Formula; Symmetry; Method; Plasma frequency [eV]; Rms Fermi velocity [×10⁵ m/s]; Resistivity times mean free path [×10⁻¹⁶ Ω m²]; Lowest plasma frequency [eV]; Highest plasma frequency [eV]; Resistivity times mean free path along best axis [×10⁻¹⁶ Ω m²]
La3Y4Ag; P4/mmm; DFT (r2SCAN); 2.99; 3.91; 22.1; 1.21; 3.55; 15.7
BaAgMnCl6; P-31c; r2SCAN+U+rVV10; 1.34; 2.89; 83.7; 1.13; 1.69; 55.9
Pt2CuGe4; R-3m; DFT (r2SCAN); 5.96; 8.04; 11.7; 4.88; 6.44; 10.2
Cr2MnFeAl2; P4mm; DFT (r2SCAN); 2.20; 2.40; 27.4; 1.17; 2.56; 20.1
La3Y5Se8; R-3m; r2SCAN+rVV10; 5.29; 7.08; 13.4; 5.21; 5.45; 12.5
V4AlC3 MAX phase; -; DFT (r2SCAN); 2.52; 2.55; 21.8; 1.56; 2.88; 17.3
AcMgPtZn2; Imm2; DFT (r2SCAN); 5.27; 6.60; 12.0; 4.84; 5.54; 10.6
RhRuSe4; P21/c; DFT (r2SCAN); 2.50; 2.81; 24.0; 2.13; 2.68; 21.6
Sc4CuGa; Cm; DFT (r2SCAN); 2.60; 3.26; 25.4; 1.21; 3.95; 11.9
Pd6GaSb2; P-62m; DFT (r2SCAN); 3.76; 7.38; 27.0; 3.75; 3.78; 25.9
MgNb2Pt9; P4/mmm; DFT (r2SCAN); 2.04; 3.65; 54.6; 2.01; 2.05; 52.9
Mn7Fe3; P21; DFT (r2SCAN); 1.47; 1.26; 33.6; 1.32; 1.61; 27.9
Ca2Rh2Ga3Sn; Cm; DFT (r2SCAN); 4.66; 5.94; 14.0; 3.40; 5.35; 10.5
PdAu6In; P-6m2; DFT (r2SCAN); 6.70; 9.89; 11.2; 6.46; 7.15; 10.3
Sc12In3Ga; P4/mmm; DFT (r2SCAN); 2.54; 3.05; 25.4; 2.41; 2.60; 23.9
Ba3Cd2Sb4; C2/m; r2SCAN+rVV10; 1.13; 3.92; 162; 0.31; 1.44; 103
La8Sn2Ge; C2/m; DFT (r2SCAN); 2.00; 2.21; 29.6; 1.84; 2.25; 24.0
YCoAg; Cmcm; DFT (r2SCAN); 2.62; 2.91; 22.6; 2.51; 2.78; 20.9
Mg5Pd4In; P4/mmm; DFT (r2SCAN); 6.32; 8.52; 11.9; 6.23; 6.48; 11.3
Zr5Ga2Ge; I4/mcm; DFT (r2SCAN); 2.32; 2.46; 26.6; 2.24; 2.36; 25.0
Sc5Au2Ga2; Cmce; DFT (r2SCAN); 2.16; 2.37; 29.2; 1.80; 2.53; 24.1
Ti5Ir6Ga; Immm; DFT (r2SCAN); 3.56; 3.75; 18.1; 1.87; 5.27; 8.99
Mn2NiRhN; P4/mmm; DFT (r2SCAN); 3.57; 3.66; 15.8; 3.31; 4.04; 15.5
NbPt8; I4/mmm; DFT (r2SCAN); 5.70; 4.72; 8.31; 5.60; 5.89; 7.88